DFT results

| crystal | space group | method | volume of the unit cell [Å³] | number of atoms in the cell | volume per atom [Å³] |
|---|---|---|---|---|---|
| Ca4Sr2Ba2Si3Ge | I4mm | DFT (LDA) | 727.9 | 24 | 30.33 |